{"compound": "Sn3Pb3C4Ge2", "space_group": "Pmm2", "method": "PET-OMAD-S (machine-learned potential)", "cell volume [Å³]": 249.9, "number of formula units Z": 1, "volume per atom [Å³]": 20.83}
{"compound": "Hf1 Mo1 Si5 W2", "space_group": "Cm", "method": "PBEsol", "cell volume [Å³]": 260.9, "number of atoms in the cell": 18, "volume per atom [Å³]": 14.50}
{"compound": "I1 La1 Os1", "space_group": "P-3m1", "method": "vdW-DF-cx", "cell volume [Å³]": 187.8, "number of formula units Z": 2, "volume per atom [Å³]": 31.30}
{"compound": "Ba1 Cu4 P2 Sb1", "space_group": "P4/mmm", "method": "r2SCAN", "cell volume (8 atoms) [Å³]": 151.7, "volume per atom [Å³]": 18.96}
{"compound": "Ag5 Y4 Zr1", "space_group": "P4/mmm", "method": "r2SCAN", "cell volume (10 atoms) [Å³]": 230.6, "volume per atom [Å³]": 23.06}
{"compound": "Br6 In1 Sn1 V1", "space_group": "P312", "method": "r2SCAN+U+rVV10", "cell volume [Å³]": 290.8, "number of atoms in the cell": 9}
{"compound": "LiBiF6", "space_group": "R-3", "method": "r2SCAN", "cell volume (hexagonal axes, Z = 3) [Å³]": 316.6}
{"compound": "Ca1 Cl1 Mg1 Sb1", "space_group": "R-3m", "method": "vdW-DF3-opt1", "cell volume (hexagonal axes) [Å³]": 633.8, "number of atoms in the cell": 24}